First-principles data

Mn3Ge5Br16 (space group Cm) / r2SCAN+U+rVV10 / net spin moment: 0.21 μ_B/atom
intermetallic LiYZn17 (space group R3m) / r²SCAN / net spin moment: 0.00 μ_B/atom
MnB2 (manganese boride) (space group P6/mmm) / HSE (remark: not the ground state) / net spin moment: 0.98 μ_B/atom [experiment: saturation moment per atom = 0.19 μB (per Mn atom, corrected for Mn3B4 impurity)]
MnZn2N3 (manganese zinc nitride) (space group Cmc21), (1 0 0) slab, 9.4 Å film / r²SCAN (remark: not the ground state) / net spin moment: 0.33 μ_B/atom
VMnCo4Si2 (vanadium manganese cobalt silicide) (space group R-3m) / r²SCAN / net spin moment: 1.00 μ_B/atom
LiYVO4 (lithium yttrium vanadium oxide) (space group Pmc21) / r2SCAN+U / net spin moment: 0.00 μ_B/atom
SrEuO(BO3) (space group Pnma) / r²SCAN / net spin moment: 0.86 μ_B/atom
MnBi2O6 (manganese bismuth oxide) (space group P-31m), on the lattice of MgBi2O6 / r2SCAN+rVV10 / net spin moment: 0.33 μ_B/atom
Na2AuCoO4 (sodium gold cobalt oxide) (space group Pm), +1% biaxial strain in the (100) plane / r²SCAN / net spin moment: 0.00 μ_B/atom
BeO (space group F-43m) / r²SCAN / net spin moment: 0.00 μ_B/atom
intermetallic Ti6TaPt5 (space group P2/m) / r²SCAN / net spin moment: 0.00 μ_B/atom
Ba3Fe2WO9 (barium iron tungsten oxide) (space group P-3m1) / r2SCAN+U / net spin moment: 0.00 μ_B/atom
orthorhombic perovskite BiInO3 (space group Pna21) / r2SCANh / net spin moment: 0.00 μ_B/atom
rutile MoO2(1 0 1) surface (space group P42/mnm), 7.8 Å film / GGA-PBEsol / net spin moment: 0.00 μ_B/atom
PbNpBr6 (space group C2/m) / r2SCAN+rVV10 / net spin moment: 0.38 μ_B/atom
EuMgZn (space group P-62m) / r²SCAN / net spin moment: 2.60 μ_B/atom
intermetallic Rh3Cu2Ag2 (space group I4mm) / GGA-PBEsol / net spin moment: 0.02 μ_B/atom
intermetallic Ir2ZnAl, (110) slab, about 13 Å thick, with Co for the outermost Ir / GGA-PBEsol / net spin moment: 0.17 μ_B/atom
CaMnSiO5 (space group C2/c) / r²SCAN / net spin moment: 0.00 μ_B/atom
Mn2AlInN (manganese aluminum indium nitride) (space group P4/mmm), on the lattice of Mn2FeInN / SCAN (remark: doubtful: it relaxed to a cell whose proportions differ from the given one's by over 8%) / net spin moment: 1.40 μ_B/atom
intermetallic V2Pd8Al (space group C2/m) / r²SCAN / net spin moment: 0.00 μ_B/atom
Sc3Zn4Al2 (space group C2/m) / r²SCAN / net spin moment: 0.08 μ_B/atom
Li2FeCl4 (lithium iron chloride) (space group Cmmm) / r2SCAN+U / net spin moment: 0.00 μ_B/atom
MnCoSi2 (manganese cobalt silicide) (space group P21) / r²SCAN / net spin moment: 0.51 μ_B/atom
Mn6Sn2CN (space group P4/mmm) / r²SCAN / net spin moment: 0.00 μ_B/atom
MnTe5 (manganese telluride) (space group Cmmm) / r2SCAN+rVV10 / net spin moment: 0.00 μ_B/atom
NaSrNpBr6 (sodium strontium neptunium bromide) (space group P-31c) / r2SCAN+rVV10 / net spin moment: 0.44 μ_B/atom
K3Ce3CdS8 (potassium cerium cadmium sulfide) (space group C2/m) / r2SCAN+rVV10 / net spin moment: 0.07 μ_B/atom
Fr3Ru2O8 (francium ruthenium oxide) (space group R-3m) / r²SCAN / net spin moment: 0.23 μ_B/atom
intermetallic WNiRu (space group Cmcm) / r²SCAN / net spin moment: 0.00 μ_B/atom
TlMgFeCl5 (thallium magnesium iron chloride) (space group C2/c) / r2SCAN+U+rVV10 / net spin moment: 0.00 μ_B/atom
NbSe2 (space group P-6m2) / r2SCAN+rVV10 / net spin moment: 0.30 μ_B/atom